compound & symmetry & theory & result \\
\hline
Ni3Fe(PO4)4 & Pm & r2SCAN+U & worst-axis resistivity scaling figure of merit ρ$_{0}$ × λ 508 ×10⁻¹⁶ Ω m²; transport spin polarization P$_{t}$ 100 % \\
Co$_{4}$RuNi & P-6m2 & r2SCAN+rVV10 & formation energy 0.1 eV per atom \\